DFT results

* monoclinic N1 Se1 in P21/c: r2SCAN+D3(BJ) (remark: doubtful) direction-averaged hole mass m_h (harmonic mean) 1.226 m0
* monoclinic Cu6 Ni1 Pd2 in C2/m: DFT-r2SCAN worst-axis resistivity scaling figure of merit ρ_0 × λ 15.8 ×10⁻¹⁶ Ω m²